DFT results

crystal; symmetry; case; theory; result
Au3Rb5O2; #55; -; r²SCAN+rVV10; "average QTAIM charge of Rb 0.79 e; average QTAIM charge of Au -0.49 e; average QTAIM charge of O -1.24 e"
Fm-3m Ir(111) on Fd-3m Ge(111); -; -; r²SCAN+rVV10; "minimum distance across the interface d_min 2.41 Å; interface dipole potential step ΔV 0.412 eV"
Mo2MnO8; #2; -; r²SCAN+U+rVV10; magnetic moment per atom 0.00 μB/atom
In2Sc2S; #166; -; AM05; ΔEf -0.91 eV per atom
BeAg2GeS4; #82; n-type conduction; HSE06 + SOC; "Seebeck coefficient (1e+18 cm⁻³ doping, 300 K) -313 μV K⁻¹; Seebeck coefficient (1e+19 cm⁻³ doping, 300 K) -136 μV K⁻¹; Seebeck coefficient (1e+20 cm⁻³ doping, 300 K) -56 μV K⁻¹; Seebeck coefficient (1e+21 cm⁻³ doping, 300 K) -29 μV K⁻¹"
SrIr2In5; Immm; -; r2SCAN; cell volume per atom 23.4 Å³/atom
KYHP3O10; P-1; -; r2SCAN; "K 3p orbital occupancy per atom 6.0; DOS-weighted average of E − E_VBM over occupied K 3p states -10.82 eV; Y 4d orbital occupancy per atom 1.1; DOS-weighted average of E − E_VBM over occupied Y 4d states -3.36 eV; H 1s orbital occupancy per atom 0.4; DOS-weighted average of E − E_VBM over occupied H 1s states -7.24 eV"
VTi2Ta3C6; #2; -; AM05; electronic density of states near the Fermi level (within about 0.4 eV) 0.355 states/eV per atom
CuPt4Ni2Co; #99; -; r2SCAN; "Ni–Pt nearest-neighbor distance 2.61 Å; Co–Pt nearest-neighbor distance 2.62 Å; Pt–Cu nearest-neighbor distance 2.65 Å"
bulk 2H-molybdenum disulphide; -; Fe_i migration, q=+1, unpaired electrons: 3; r2SCAN; (0 0 1) in-plane migration barrier 0.46 eV
ZrCuAl; P-62m; -; r2SCAN; "Cu–Al nearest-neighbor distance 2.53 Å; Zr–Cu nearest-neighbor distance 2.74 Å"
Sn6Mn6Lu; #191; Pb dopant on a Sn site (Pb_Sn) (site 2 of 3), 1 in 18; PBEsol; energy of substitution 0.90 eV